| Compound | Space group | System | Theory | Result | experiment |
|---|---|---|---|---|---|
| BaLaAgSe2S | Cmcm, #63 | point defect N(S), in the growth environment that most promotes this defect | r²SCAN+rVV10 with HSE06 band edges | formation energy with Fermi level in mid gap 3.12 eV | - |
| Hf4ZnC2S | P-6m2, #187 | - | r²SCAN | permittivity at 633 nm (ε1) -0.88; permittivity at 633 nm (ε2) 15 | - |
| titanium(III) oxide | C2/c, #15 | - | r²SCAN+U | density 4.40 g/cm³ | Ti2O3 (corundum type, R-3c): density = 4.58 g/cm³ (298 K) |
| Tl2SnO3 | Pnma | - | r²SCAN with the gap of HSE06, with independent particles | film's extinction coefficient k at 365 nm 0.16; film's refractive index n at 365 nm 2.63 | - |